DFT results

With HSE06, we obtain for the monoclinic In2MnS6Zr2(010) surface in C2/m (10.9 Å film) (remark: not the ground state) a calculated electronic band gap of 1.51 eV. With r2SCAN+rVV10, we obtain for PaZrI6 in P-31m a maximum sphere-projected spin moment of 1.28 μB.